Simulation summary

| crystal | symmetry | system | method | remark | result |
|---|---|---|---|---|---|
| Ti16FeCo15 | Fm-3m | - | DFT-r2SCAN | - | density of states within about 0.4 eV of the Fermi energy 0.602 states/eV per atom; spin polarization around the Fermi energy 62.03 %; largest local spin magnetic moment μ_spin 1.434 μB |
| ZB indium(III) phosphide | - | magnesium–magnesium defect pair (Mg_{In}–Mg_{In}) | DFT-HSE06 | the host may rearrange around Mg_In–Mg_In(0) | binding energy (EF at the VBM, energy cost of separating the pair) -0.10 eV; binding energy (neutral defects, energy cost of separating the pair) -0.10 eV |